K2ScPuO6 [Fm-3m] by r2SCAN meta-GGA => energy above hull 0.0 meV/atom, cohesive energy 5.31 eV/atom, density 5.52 g/cm³, formation energy with spin-orbit coupling -2.777 eV/atom